Calculations on CoGeO<sub>6</sub>Ru [P-31c] with r2SCAN+U yield an energy above hull (E<sub>hull</sub>) of 99 meV per atom, a total density of states (TDOS) at E<sub>F</sub> of 0.35 per eV per atom, a band value of the electronic specific heat coefficient of 7.56 mJ/(mol K²) and a density ρ of 5.94 g/cm³.